Simulation summary

formula & symmetry & case & measured & functional & remark & result \\
\hline
LiZn3InS5 & C2 & - & - & r²SCAN+rVV10 & - & average volume per atom 20.5 Å3/atom \\
Y2PdGa & P21/m & - & - & r2SCAN meta-GGA & - & spectral width of the indefinite-permittivity range 0.00 eV; average imaginary part of the interband relative permittivity (800–2500 nm) 40 \\
Cs$_{2}$PdHgBr$_{6}$ & I4/mmm & neutral palladium vacancy defect, 40-atom simulation cell & - & HSE06 hybrid DFT & doubtful: a hybrid seldom loses a moment, so this one has probably kept a false state from its start & computed largest E$_{g}$ near the Fermi energy 0.989 eV; net μ$_{spin}$ per cell 0.000 μ_B; maximum site-projected spin moment 0.000 μ_B \\
BaW on amorphous Al2O3 & - & - & - & r²SCAN with HSE06 band edges & a learned potential made the glass; doubtful & p-type Schottky barrier 5.04 eV \\
NiPtBi & P-3m1 & - & - & r²SCAN+rVV10 & - & electric field gradient V$_{zz}$ at Ni -2.66 ×10²¹ V/m²; η$_{Q}$(Ni) 0.00; absolute value of the nuclear quadrupole coupling constant of nickel 10.4 MHz; highest-frequency Ni NQR line 5.21 MHz; electric field gradient V$_{zz}$ at Bi 4.17 ×10²¹ V/m²; η$_{Q}$(Bi) 0.00 \\
monolayer WS$_{2}$ in contact with Ag(110) & - & - & - & r²SCAN+rVV10 & - & unrelaxed work of separation W$_{sep}$ 0.698 J m⁻²; interlayer spacing at the contact 2.526 angstrom; work function Φ of the contact 4.124 eV \\
CuSbSe$_{2}$ & R3m & - & - & r²SCAN+rVV10 & - & ρλ along the worst axis 83.7 ×10⁻¹⁶ Ω m² \\
Rb$_{2}$NiFeS$_{4}$ & Fddd & - & - & r2SCAN meta-GGA & - & magnetic Curie temperature 291 K; T$_{MF}$ 1150 K; Θ$_{CW}$ -578 K; magnon band width 312 meV; spin stiffness D 477 meV Å²; exchange stiffness 1.9 pJ/m \\
smithsonite (ZnCO$_{3}$) & R-3c & - & a = 4.66, c = 15.02 Å (smithsonite) & r²SCANh & - & unit-cell parameter a 4.639 angstrom; unit cell dimension c 14.943 angstrom \\
Kr & P6$_{3}$/mmc & +2% uniaxial deformation along [1-100], cell otherwise fixed & - & DFT-LDA & without LO-TO splitting & highest phonon wavenumber at q = 0 (without LO–TO splitting) 62 cm^-1 \\
Ca$_{5}$Pd$_{2}$Si & I4/mcm & - & - & r2SCAN meta-GGA & - & mean Ca Bader volume 16.7 Å3; mean Pd Bader volume 36.9 Å3; mean Si Bader volume 52.6 Å3 \\
LaAg$_{2}$O$_{4}$ & C2/c & - & - & r2SCAN meta-GGA & - & net magnetic moment μ 0.00 μB per atom \\
ZnIn$_{4}$P$_{4}$S & R3m & - & - & HSE06 with spin-orbit coupling where it matters, at 300 K & - & m*$_{DOS}$,e (HSE06) 0.11 m0 \\
SnI$_{3}$ & R-3c & - & - & r²SCAN+rVV10 & - & transport spin polarisation P$_{t}$ (negative for minority spin) 0.00 %; root-mean-square Fermi speed ⟨v_F²⟩^(1/2) 1.92 10⁵ m/s; min. plasma freq. over all directions 1.64 eV; ρ$_{0λ}$ 35.5 10⁻¹⁶ Ω m²; resistivity × electron MFP, best axis 33.0 10⁻¹⁶ Ω m²; ρλ along the worst axis 41.7 10⁻¹⁶ Ω m² \\
C$_{4}$H$_{8}$ClF$_{2}$NO$_{2}$ & P2$_{1}$/c & - & - & r²SCAN+rVV10 & - & electric field gradient V$_{zz}$ at N 2.58 ×10²¹ V/m²; η$_{Q}$(N) 0.14; absolute value of the nuclear quadrupole coupling constant of nitrogen 1.28 MHz; highest-frequency N NQR line 1.00 MHz; electric field gradient V$_{zz}$ at Cl 5.01 ×10²¹ V/m²; η$_{Q}$(Cl) 0.09 \\
Rb$_{3}$K$_{4}$NaBr$_{8}$ & R-3m & - & - & r²SCAN+rVV10 & - & Rb 4p orbital occupancy per atom 6.0; occupied Rb 4p band centre relative to the VBM -8.64 eV; K 3p orbital occupancy per atom 6.0; occupied K 3p band centre relative to the VBM -11.45 eV; Br 4p orbital occupancy per atom 5.8; occupied Br 4p band centre relative to the VBM -0.49 eV \\
TiMnRuSb & F-43m & - & - & r2SCAN meta-GGA & - & energy separation ΔE to the next valence band 0.00 eV \\
Li2Au & Pnma & - & - & r2SCAN meta-GGA & - & CIE L* 85; CIE a* 4; CIE b* 6; chroma C* 8 \\
low quartz (SiO$_{2}$) & - & ε$_{biax}$ = -2% in the (0001) plane & - & GGA-PBEsol & - & strain energy per atom 2.673 meV per atom; mean in-plane stress σ$_{∥}$ (positive = tensile) -1.723 GPa \\
Sr$_{3}$SbN & P6$_{3}$/mmc & at T = 600 K & - & r²SCAN+rVV10 & - & median mean free path (MFP) of heat-conducting phonons 4.9 nm; median group speed of heat-conducting phonon modes 2.5 km s⁻¹; median phonon lifetime (heat-carrying modes) 1.9 ps \\
ordered Hg$_{0.5}$Cd$_{0.5}$Te & P-4m2 & - & - & GGA-PBEsol & - & polycrystalline shear modulus in the Voigt-Reuss-Hill approximation 13.74 GPa; VRH Young's modulus 37.14 GPa; elastic modulus C$_{11}$ 64.11 GPa; elastic modulus C$_{12}$ 24.94 GPa; elastic modulus C$_{13}$ 36.14 GPa; elastic modulus C$_{33}$ 51.90 GPa \\
Sc2SbAsO6 & R3m & +1.6% biaxial strain in the (10-10) plane, other dimensions held & - & r2SCAN meta-GGA & - & minimum optical phonon frequency ω$_{min}$ at the Γ point (imaginary modes negative) 73.56 cm^-1 \\
KPd$_{2}$F$_{5}$ & Pnma & at T = 300 K & - & r2SCAN meta-GGA & - & median mean free path (MFP) of heat-conducting phonons 4.2 nm; median group speed of heat-conducting phonon modes 1.6 km s⁻¹; median phonon lifetime (heat-carrying modes) 2.3 ps \\
Rb2KNpF8 & I-4m2 & - & - & r²SCAN+U & - & average volume per atom 18.4 Å3/atom \\